{"formula": "Fe3GaGe2", "sg": "#191", "xc": "r²SCAN", "formation energy [eV per atom]": -0.08}
{"formula": "K2NpO2Br4", "sg": "#12", "xc": "r2SCAN+rVV10", "formation energy [eV per atom]": -2.11}